In3P2As (C2) | HSE | cell volume V: 638.0 Å³ | number of formula units Z: 4 | volume per atom: 26.58 Å³
monoclinic Ga3N4Y (Pm) | GGA-PBE | conventional cell volume: 106.4 Å³ | number of atoms in the cell: 8
orthorhombic CN2Nb2Zr (Immm) | DFT-LDA | volume of the unit cell (12 atoms): 132.4 Å³
triclinic C34H44 (P-1) | rVV10 (remark: doubtful: the cell isn't fully relaxed) | cell volume: 634.4 Å³ | number of formula units Z: 1 | volume per atom: 8.133 Å³
orthorhombic FeNaO6Zr2 (Amm2) | PET-OMat-S (machine-learned potential) (remark: not the ground state) | unit-cell volume (Z = 2): 287.7 Å³
Mg2KGaS4 (I-42m) | r²SCAN | volume of the conventional unit cell: 371.4 Å³ | number of formula units Z: 2 | volume per atom: 23.21 Å³
cubic HgInZn2 (F-43m) | GGA-PBEsol | unit cell volume (Z = 4): 317.5 Å³
CuPt-ordered AsGa2P (R3m) | GGA-PBEsol | unit cell volume (hexagonal axes): 255.8 Å³ | number of formula units Z: 3 | volume per atom: 21.32 Å³
hexagonal MgYZn (P-62m) | revTPSS | unit-cell volume (Z = 3): 204.9 Å³ | volume per atom: 22.77 Å³
monoclinic GeRb3Se3 (C2/m) | r2SCAN+rVV10 | unit cell volume: 951.2 Å³ | number of atoms in the cell: 28
HfSiS4 (C2/m) | r²SCAN | unit cell volume: 574.3 Å³ | number of atoms in the cell: 24
MgZnSSe (P2/m) | GGA-PBEsol | cell volume: 143.4 Å³ | number of formula units Z: 2
Si (silicon) | GGA-PBE | cell volume: 163.6 Å³ | number of atoms in the cell: 8
orthorhombic GeSi15 (Amm2) | Tersoff (force field) | volume of the conventional unit cell: 645.9 Å³ | number of formula units Z: 2
trigonal In3N5Ti2 (P3) | r²SCAN | conventional cell volume (Z = 8): 1058 Å³ | volume per atom: 13.23 Å³
orthorhombic Cu2F2O (Ibam) | r²SCAN | cell volume V (Z = 4): 220.0 Å³